Calculated properties

crystal, space group, method, cell volume V (hexagonal axes) [Å³], number of atoms in the cell
R8 germanium, #148, PET-OMat-S (machine-learned potential), 520.3, 24